Simulation summary

SevenNet-0 (machine-learned potential) gives SrIn₂ intermetallic (Imma, #74) a cell volume per atom of 30.6 Å3/atom.
DFT-r2SCAN gives Mg₆Ag₅Tl intermetallic (Cmmm, #65) a net spin moment of 0.00 μB/atom.
r2SCAN+rVV10 shifted to the HSE06 gap gives K2HgTiS4 (I-4) a long-wavelength refractive index of 2.33, a high-frequency dielectric constant of 5.41, a refractive index n (λ = 589 nm) of 2.76, a long-wavelength refractive-index anisotropy of 0.164, a Δn at 589 nm of 0.241 and a photon energy at which the direct absorption coefficient reaches 1 μm⁻¹ of 2.07 eV.
DFT-r2SCAN gives KIO₂F₂ (Pca2₁, #29) (remark: signs depend on the cell's orientation) a piezoelectric matrix element d15 (strain-charge form) of 20.4 pC/N, a piezoelectric matrix element d24 (strain-charge form) of 10.7 pC/N, a piezoelectric matrix element d31 (strain-charge form) of 2.7 pC/N, a piezoelectric matrix element d32 (strain-charge form) of -14.9 pC/N and a piezoelectric matrix element d33 (strain-charge form) of 24.9 pC/N.
r2SCAN+rVV10 predicts that InAgTeSe (I2₁2₁2₁, #24) has a hole effective mass along [001] of 0.57 mₑ, a hole mass along the a-axis of 0.59 mₑ and a hole mass along the b-axis of 0.70 mₑ.
DFT-HSE06 gives La₃GeS₆ (Cmc2₁, #36) a magnitude of the largest Ge magnetic moment within atomic spheres of 0.15 Bohr magnetons and a magnitude of the largest S magnetic moment within atomic spheres of 0.14 Bohr magnetons.
r2SCAN+U predicts that CoNb₂P₆O₂₁ (P2₁/c, #14) has an elastic modulus c11 of 121 GPa, an elastic modulus c12 of 4.3 GPa, an elastic modulus c13 of 28.6 GPa, an elastic modulus c22 of 125 GPa, an elastic modulus c23 of -13.9 GPa and an elastic modulus c33 of 97.5 GPa.
HSE06+SOC predicts that holes in Zn2SnGeN4 (I-4) has a maximum PF/τ at 300 K of 25 ×10¹⁰ W/(m K² s), a maximum PF/τ at 600 K of 65 ×10¹⁰ W/(m K² s) and a maximum PF/τ at 900 K of 100 ×10¹⁰ W/(m K² s).
r2SCAN+U gives CaFeF6 (P-1) a me* (DOS) of 8.0 mₑ, a conduction band effective density of states Nc at 300 K of 5.7e+20 cm⁻³, an energy separation to the opposite-spin conduction band minimum of 1.77 eV, an effective mass (holes) of 4.8 mₑ, a mdh* of 5.6 mₑ and a valence band effective density of states Nv at 300 K of 3.3e+20 cm⁻³.
DFT-r2SCAN predicts that BaPuTiO₆ (barium plutonium titanium oxide) (P-31c, #163) has a magnitude of the Pu spin magnetic moment with spin-orbit coupling of 1.84 Bohr magnetons and a total spin mag. moment incl. SO coupling of 1.81 μB per formula unit.
r2SCAN+rVV10 gives Bi₃SbTe₆ (R-3m, #166) an average phonon frequency of the Bi atoms of 68 cm-1, an average phonon frequency of the Sb atoms of 88 cm-1 and an average phonon frequency of the Te atoms of 89 cm-1.
DFT-r2SCAN gives La3In2Ga4 (C2/m) a shear modulus G of 47.5 GPa, an elastic modulus of 115 GPa, a Poisson ratio (ν) of 0.21, a ρ_calc of 6.59 g/cm3, a bulk modulus B of 63.3 GPa and an elastic anisotropy index Aᵁ of 0.16.
DFT-r2SCAN predicts that Ca₂Ni₄InSb₃ (calcium nickel indium antimonide) (P-4m2, #115) has an average atomic basin volume of calcium from Bader analysis of 14.1 Å3, an average atomic basin volume of nickel from Bader analysis of 16.5 Å3, an average atomic basin volume of indium from Bader analysis of 21.1 Å3 and an average atomic basin volume of antimony from Bader analysis of 26.4 Å3.
DFT-r2SCAN predicts that Ni₄Rh₅ intermetallic (I4/mmm, #139) has an unscreened plasma frequency of 5.36 eV, a √⟨v_F²⟩ of 3.82 ×10⁵ m/s, a λ × ρ0 of 7.76 ×10⁻¹⁶ Ω m², a smallest intraband plasma frequency of 5.15 eV, a highest plasma frequency ωp in any direction of 5.75 eV and a ρλ product along the best axis of 6.74 ×10⁻¹⁶ Ω m².
DFT-PBEsol predicts that Sc₈C₂N₂SeS₃ (C2/m, #12) has a formation energy from the elements of -1.70 eV per atom.
DFT-HSE06 predicts that Bi4MgO8 (P-1) has a high-frequency dielectric constant of 5.80, a refractive index of 2.41, a birefringence of 0.203, a reflectance in the transparent region below the gap of 0.171 and an electronic dipole polarizability of 29.1 Å³ per formula unit.